Computed values

* rhombohedral GaAl₃BP₅ (R3m, no. 160), (0001) biaxial strain, ε = +2%: DFT-PBEsol (remark: doubtful) orientationally averaged electronic relative permittivity εr,∞ 9.640, long-wavelength index of refraction (isotropic average) 3.105
* orthorhombic Sr₃CaGe₂ (Ibam, no. 72), (1 2 1)-oriented surface, top layer Sr, then Sr and SrCa: DFT-r2SCAN surface energy per unit area 0.53 J m⁻²
* tetragonal PdPt₄Cu₄ (I4/mmm, no. 139): DFT-r2SCAN magnitude of the Cu quadrupole coupling constant 4.60 MHz, highest Cu NQR frequency 2.60 MHz
* tetragonal LaZnSi (I4̄m2, no. 119), at the lattice parameters of LaAuSi: DFT-r2SCAN density of states within about 0.2 eV of the Fermi energy 0.590 states/eV per atom, Drude plasma energy ħω_p averaged over directions 2.702 eV, unscreened plasma energy in the basal plane 2.638 eV, Drude plasma frequency for light polarized along c 2.827 eV, ρ0λ averaged over transport directions 21.58 10⁻¹⁶ Ω m², (ρλ)_ab 23.93 10⁻¹⁶ Ω m²
* tetragonal Cu₂CrTe₄ (P4̄2m, no. 111): r2SCAN+rVV10 nearest-neighbour bond length d(Cr–Te) 2.52 Å, nearest-neighbour bond length d(Cu–Te) 2.55 Å
* orthorhombic MgCd₂Se₃ (Imm2, no. 44): G0W0 with spin-orbit coupling computed band gap 2.49 eV
* ZnSiO3 (Ibam), (100) surface, ending in half a plane of Zn over 2 O: DFT-r2SCAN computed surface bandgap Eg 3.73 eV
* ScMg2Au8 (C2/m): DFT-r2SCAN CIE L* 84, a* value 1, colour coordinate b* 8, CIELAB chroma 8
* tetragonal MgHg₄Te₅ (I4̄m2, no. 119), (0 0 1)-oriented surface, top layer a half-occupied layer of Hg, then Te and Mg, from the bulk band edges: r2SCAN+rVV10 surface EA 5.07 eV
* rhombohedral ZrTi₄Se₈ (R3̄m, no. 166): DFT-r2SCAN volume scaling exponent of the magnetic moment 5.09, hydrostatic bulk modulus 55.5 GPa
* Mn3Rh3Si2B (P-62m): DFT-r2SCAN compression modulus 177 GPa
* trigonal Li₃SmSb₂ (P3̄m1, no. 164): DFT-r2SCAN shear elastic modulus 35.9 GPa, Young's modulus E 85.3 GPa, Poisson's ratio (μ) 0.19, density 5.24 g/cc, hydrostatic bulk modulus 45.8 GPa, universal anisotropy index (5G_V/GR + KV/KR − 6) 0.92
* tetragonal CaRhPtGa₂ (I4̄m2, no. 119): DFT-r2SCAN Vzz(Ga) -0.33 ×10²¹ V/m², magnitude of the Ga quadrupole coupling constant 1.36 MHz, highest Ga NQR frequency 0.681 MHz
* rhombohedral In₃Al₂N₂P₃ (R3m, no. 160), -1.2% strain applied along the [11̄00] axis: DFT-HSE06 computed band gap 0.00 eV
* rhombohedral NiPbF₆ (R3̄, no. 148): DFT-r2SCAN (remark: without LO-TO splitting) maximum zone-center phonon frequency (no LO-TO splitting) 493 cm-1
* tetragonal Y₂RuZn (P4/mmm, no. 123): DFT-r2SCAN ρλ along the worst axis 11.6 ×10⁻¹⁶ Ω m²
* NaPdF3 (P21/m): DFT-r2SCAN Vzz(Na) -0.58 ×10²¹ V/m², asymmetry parameter of the electric field gradient at Na 0.31, magnitude of the Na quadrupole coupling constant 1.46 MHz, highest Na NQR frequency 0.743 MHz
* orthorhombic WAg₂ (Immm, no. 71): DFT-PBEsol softest optical mode frequency at q = 0 (negative if unstable) 86.96 cm-1
* Nb3IrAl2 (P6/mmm), (11-21) surface: DFT-r2SCAN surface energy per unit area 2.28 J m⁻²
* monoclinic C₆O₁₀N₁₀F₂ (P2₁/c, no. 14): DFT-HSE06 valence-band effective DOS at room temperature 2.1e+21 per cm³
* monoclinic K₂SiO₂(OH)₂·5H₂O (P2₁, no. 4): r2SCAN+rVV10 mean Bader charge on potassium atoms 0.88 e, mean Bader charge on hydrogen atoms 0.63 e, mean Bader charge on silicon atoms 3.31 e, mean Bader charge on oxygen atoms -1.40 e
* orthorhombic Sr₅Ag₃ (Fmmm, no. 69): r2SCAN-L density of states within about 0.4 eV of the Fermi energy 0.716 states/eV per atom
* orthorhombic C₃H₂N₆O₂ (P2₁2₁2₁, no. 19): r2SCAN+rVV10 computed minimum vertical gap between the valence and conduction bands 3.73 eV
* orthorhombic Hf₄IrPt₃ (Pmm2, no. 25): DFT-r2SCAN bare plasma frequency ωpl 3.72 eV, RMS Fermi velocity 4.00 ×10⁵ m/s, figure of merit ρ0λ 15.7 ×10⁻¹⁶ Ω m², smallest intraband plasma frequency 3.33 eV, largest principal value of ωp 3.92 eV, resistivity scaling figure of merit ρλ for the best axis 14.4 ×10⁻¹⁶ Ω m²
* HfTiO4 (P-1), Nb on Hf's site: DFT-HSE06 zero-phonon energy for hole capture at a centre of charge 0 3.74 eV, relaxation energy for hole capture in charge state 0 0.90 eV, mean phonon energy ħω for hole capture at q = 0 81 meV, lower bound on the Huang–Rhys factor S for hole capture in charge state 0 11.1, classical barrier height Eb for nonradiative h⁺ capture at q = 0 2.23 eV, PL peak position for radiative hole capture by the 0 charge state 2.83 eV
* monolayer HfSe₂ supported on Pt (111): r2SCAN+rVV10 unrelaxed interfacial cleavage energy 0.938 J m⁻², height of the monolayer above the substrate surface 2.503 Å, WF of the contact 5.852 eV, E_vac(with sheet) − E_vac(without sheet) -0.826 eV
* tetragonal CaLaPd₅Ge₂ (P4/mmm, no. 123): DFT-r2SCAN absorption cross section per unit volume of a small sphere in water from 400 to 700 nm 20 μm²/μm³, absorption cross section per unit volume of a small sphere in water from 700 to 1350 nm 6.7 μm²/μm³
* monoclinic Ti₅NbC₆ (C2/m, no. 12): DFT-r2SCAN computed band gap 0.00 eV
* Rb2LiAgBr2Cl2 (Pmm2): DFT-PBEsol E_form -1.49 eV/atom
* tetragonal Cu₂AuAsSe₄ (I4̄2m, no. 121): DFT-r2SCAN g(EF) 0.15 per eV per atom
* tetragonal Mg₂B₂₄C (P4̄n2, no. 118), substitutional Al impurity at the C site, in the growth regime where the defect forms most readily: r2SCAN with HSE06 band edges (remark: further charges may be stable) formation energy with the Fermi level at midgap 5.80 eV
* ZnNiCu (Imma): DFT-PBEsol compression modulus 152 GPa